DFT results

RhNi₃ (space group P6₃/mmc) was studied in r2SCAN, where its net magnetic moment equals 3.37 μB/formula unit.